DFT results

Task: estimate the PBEsol+DMFT at 600 K with a fixed double counting result for L12 CoNi3 (Pm-3m, cubic).
Answer: DMFT magnetic-ion character of the band-edge states (lesser of the two edge values, 0 if there is no gap or a broad band defines it) 0.00 % and mean persistent Co moment (DMFT) 1.33 Bohr magnetons

Task: estimate the r2SCAN result for rhombohedral Hf2 Se3 (R-3, rhombohedral).
Answer: bulk modulus B_0 74 GPa

Task: estimate the r2SCAN result for orthorhombic As1 P1 Rh3 (I2_12_12_1, orthorhombic) (+2.4% biaxial strain parallel to (100), zero out-of-plane strain).
Answer: lowest zone-center optical phonon frequency (negative if imaginary) -64.97 cm-1

Q: What does r2SCAN+rVV10 with HSE06 band edges give for Fm-3m LaN(100) on Pn-3m SiC2N4(110)?
A: The valence band offset E_v(film) − E_v(substrate) is 1.55 eV and the conduction band offset E_c(film) − E_c(substrate) is -3.37 eV.

Task: estimate the r2SCAN result for tetragonal Al1 Y2 Zn7 (P-4m2, tetragonal).
Answer: volume-specific absorption cross-section σ_abs/V of a small sphere in H₂O (400–700 nm) 20 μm²/μm³ and volume-specific absorption cross-section σ_abs/V of a small sphere in H₂O (700–1350 nm) 5.4 μm²/μm³

Q: What does r2SCAN give for NbPd3 on Si(001)?
A: The γ_int is -0.02 J m-2.

Q: What does r2SCAN+D4 give for orthorhombic Cl (Cmce, orthorhombic) (uniaxial [100] strain of +0.75%)?
A: The computed smallest valence-to-conduction band gap at the same k-point is 3.093 eV.

Q: What does r2SCAN+rVV10 with HSE06 band edges give for InSe (0001) (P6_3/mmc)/tetragonal MgF2 (101)?
A: The valence band offset E_v(film) − E_v(substrate) is 4.61 eV and the conduction band offset E_c(film) − E_c(substrate) is -3.90 eV.

Q: What does r2SCAN give for tetragonal Cr1 Mo1 Rh2 (I4/mmm, tetragonal)?
A: The E_f is -0.11 eV/atom.

Q: What does r2SCAN give for Sr on Hf's site next to Y on Hf's site in HfZrO4 (Pc) (an ordered alloy) (remark: the host may rearrange around Sr_Hf–Y_Hf(+1); the host may rearrange around Sr_Hf(+1))?
A: The E_b (Sr(Hf)^{+} + Y(Hf)^{0} ⇌ (Sr(Hf)-Y(Hf))^{+}, positive = bound) is 0.37 eV.

Q: What does r2SCAN+rVV10 with HSE06 band edges give for WTeSe on PtSe2 (remark: this method failed a lab check: barrier for holes)?
A: The valence band offset E_v(bottom layer) − E_v(top layer) is -0.412 eV.

Task: estimate the r2SCAN with HSE06 band edges result for Ta vacancy in MgTa2Ir3Sb3 (Cc) (site 4a at 0.0 0.42 0.01, in the growth that favours it most) (remark: further charges may be stable).
Answer: energy of formation for net charge -2 with the electron chemical potential at the VBM 4.44 eV and energy of formation for net charge -3 with the electron chemical potential at the VBM 5.01 eV

Task: estimate the r2SCAN+rVV10 result for monoclinic Ag2 S3 Sn1 Te1 Zn1 (Cm, monoclinic) (remark: without LO-TO splitting).
Answer: top zone-centre optical mode 335 cm-1

Q: What does HSE06 give for monoclinic Li3 Mg2 Np1 S6 (C2/m, monoclinic)?
A: The computed E_g (direct) is 2.10 eV.

Task: estimate the r2SCAN result for a P–P defect pair (P(Si)–P(Si)) in zircon-type HfSiO4 (remark: some electrons of P_Si–P_Si(-6) may be the host's own; P_Si–P_Si(-6) may not be converged; the host may rearrange around P_Si–P_Si(-6); some electrons of P_Si(-3) may be the host's own).
Answer: E_b (P(Si)^{3-} + P(Si)^{3-} ⇌ (P(Si)-P(Si))^{6-}, positive = bound) -0.79 eV

Q: What does r2SCAN give for TaGa2Ge2 (Cmcm)?
A: The E_f is -0.09 eV/atom.

Task: estimate the r2SCAN result for ZnP2S6 (I-42d).
Answer: calculated density 2.60 g/cm³, energy relative to competing phases 15 meV per atom and cohesion energy 3.27 eV/atom

Task: estimate the PBEsol result for orthorhombic Nb2 Ta3 W1 (Cmmm, orthorhombic).
Answer: polycrystalline longitudinal sound velocity 4.480 km/s, transverse sound velocity v_t of the polycrystalline aggregate 2.028 km/s and θ_D from elastic constants 263.7 K

Task: estimate the r2SCAN shifted to the HSE06 gap result for monoclinic Hf1 Li2 S3 (C2/c, monoclinic).
Answer: computed optical absorption onset relative to E_g 0.66 eV, threshold energy for direct absorption of 10 per micrometer 3.25 eV, direct contribution to the absorption coefficient at 589 nm 0.00 per μm and ideal PCE at 0.5 μm absorber thickness (direct transitions only) 6.1 %

Task: estimate the LDA result for trigonal C5 Hf1 Nb2 Si2 (P3m1, trigonal) (remark: doubtful: it includes the strain energy of another functional's geometry).
Answer: E_f 0.03 eV/atom

Task: estimate the r2SCAN+rVV10 result for monoclinic Cr1 Rb1 Sn1 Te3 (P2_1/m, monoclinic).
Answer: mean atomic spin moment of chromium including its induced spin density 3 Bohr magnetons

Q: What does r2SCAN+rVV10 give for monoclinic C10H15NO2S (P2_1, monoclinic)?
A: The mean atomic volume is 8.6 Å3/atom.

Task: estimate the r2SCAN result for monoclinic Ag1 O6 Sb2 (C2/m, monoclinic).
Answer: θ_CW -125 K

Q: What does r2SCAN+rVV10 give for LiBiO2 (Ibam)?
A: The mean net atomic charge of Li from Bader analysis is 0.89 e, the mean net atomic charge of Bi from Bader analysis is 1.78 e and the mean net atomic charge of O from Bader analysis is -1.33 e.

Task: estimate the r2SCAN+rVV10 result for a film of orthorhombic Ba2ZnBi2 (010) on tetragonal CuGaSe2 (101).
Answer: work of separation W_sep 0.67 J m-2, closest atomic contact across the interface 2.86 Å and interface dipole -1.89 eV

Q: What does r2SCAN give for orthorhombic Cu1 Hg2 Te3 (Imm2, orthorhombic)?
A: The bulk modulus B_0 is 46 GPa.

Task: estimate the r2SCAN+rVV10 result for amorphous Hf21Zr12.3O66.7 (remark: a learned potential made the glass).
Answer: mass density (ρ) 7.98 g/cm³

Q: What does r2SCAN give for tetragonal Bi1 Ir1 Na1 (P4/nmm, tetragonal)?
A: The mean atomic volume is 22.8 Å3/atom.

Task: estimate the r2SCAN result for hexagonal C1 Pb1 Ti2 (P6_3/mmc, hexagonal).
Answer: Ti 3d partial density of states at the Fermi level per eV per Ti atom 0.82, Pb 6s partial density of states at the Fermi level per eV per Pb atom 0.043, Pb 6p partial density of states at the Fermi level per eV per Pb atom 0.25 and C 2p partial density of states at the Fermi level per eV per C atom 0.050

Q: What does r2SCAN give for hexagonal In1 N2 S1 Ti4 (P-6m2, hexagonal)?
A: The ω_p is 3.6 eV, the root-mean-square Fermi velocity is 0.36 ×10⁶ m/s, the N_↑(E_F) + N_↓(E_F) is 0.51 per eV per atom, the electron-phonon coupling strength is 0.42, the electron-phonon coupling parameter for transport is 0.43 and the energy below which phonons contribute 50% of the transport coupling constant λ_tr is 31 meV.

Q: What does HSE06 give for orthorhombic Al1 F8 Ga2 Rb1 (Cmme, orthorhombic)?
A: The computed E_gap is 5.38 eV.

Task: estimate the r2SCAN result for hexagonal As1 Co1 Mn1 (P-62m, hexagonal).
Answer: bulk modulus B_0 134 GPa